Al1 In6 P7 [I$\bar{4}$m2]
functional: r²SCAN
conventional cell volume: 698.1 Å³
number of atoms in the cell: 28

Bi1 In1 Ni2 Th2 [R3m]
functional: r²SCAN
conventional cell volume (hexagonal axes): 434.3 Å³
number of formula units Z: 3

N2 Ti1 W1 [P$\bar{6}$m2]
functional: MACE-MPA-0 (machine-learned potential)
conventional cell volume: 39.12 Å³
number of atoms in the cell: 4
volume per atom: 9.781 Å³

hexagonal close-packed titanium
functional: LDA
conventional cell volume (2 atoms): 32.40 Å³

Ca2 O6 Ti1 Zr1 [P4/mmm]
functional: SevenNet-l3i5 (machine-learned potential)
conventional cell volume (10 atoms): 130.9 Å³
volume per atom: 13.09 Å³

Hf2V3Ir [R-3m]
functional: r²SCAN
conventional cell volume (hexagonal axes, Z = 3): 290.5 Å³

corundum-type V2O3 [R-3c]
functional: r²SCAN
conventional cell volume (hexagonal axes, 30 atoms): 301.7 Å³

boron phosphate [C222$_{1}$]
functional: r²SCAN
conventional cell volume (Z = 4): 245.5 Å³
volume per atom: 10.23 Å³

C22H14N2O2S [C2/c]
functional: rVV10
conventional cell volume: 1690 Å³
number of formula units Z: 4

Ga3AlSbAs3 [Amm2]
functional: PBEsol
conventional cell volume: 391.5 Å³
number of formula units Z: 2

Os [P63/mmc]
functional: PBE
conventional cell volume: 28.69 Å³
number of atoms in the cell: 2
volume per atom: 14.34 Å³

C6 Hf1 Ta2 W3 [Pm]
functional: PET-OMat-S (machine-learned potential)
conventional cell volume: 132.6 Å³
number of atoms in the cell: 12
volume per atom: 11.05 Å³

Hf1 Mo1 N4 Ti2 [P3m1]
functional: PBEsol
conventional cell volume: 79.50 Å³
number of atoms in the cell: 8

Sc7 Sn4 Zr1 [I$\bar{4}$2m]
functional: PET-OMat-S (machine-learned potential)
conventional cell volume (24 atoms): 575.1 Å³
volume per atom: 23.96 Å³

Hf2N2Te [Fmm2]
functional: r²SCAN
conventional cell volume: 354.8 Å³
number of formula units Z: 4

B1 Pd1 [I4/mmm]
functional: rev-vdW-DF2
conventional cell volume (8 atoms): 108.8 Å³

H3 Ir2 Tm2 [Im$\bar{3}$m]
functional: r²SCAN
conventional cell volume (28 atoms): 351.1 Å³

O8 Si1 Sn1 Zn4 [I$\bar{4}$]
functional: rigid-ion Morse (force field)
conventional cell volume: 346.6 Å³
number of formula units Z: 2

AgAlSSe [Cc]
functional: PBE
conventional cell volume (16 atoms): 375.0 Å³
volume per atom: 23.44 Å³

Ge1 S4 Sc2 [Cmme]
functional: PET-OMAD-S (machine-learned potential)
conventional cell volume: 556.2 Å³
number of formula units Z: 4

Ge1 Si7 [C2/m]
functional: PET-OMat-S (machine-learned potential)
remark: doubtful
conventional cell volume: 355.5 Å³
number of atoms in the cell: 16

Pb1 Pd4 Sc4 Sn1 [P4/m]
functional: HSEsol+SOC
conventional cell volume: 186.4 Å³
number of formula units Z: 1

Ga1 I5 Na4 [C2/m]
functional: OFR2
conventional cell volume (Z = 2): 648.9 Å³

Cl2 La1 Np1 O2 [P4mm]
functional: r²SCAN+U
conventional cell volume: 115.1 Å³
number of atoms in the cell: 6
volume per atom: 19.18 Å³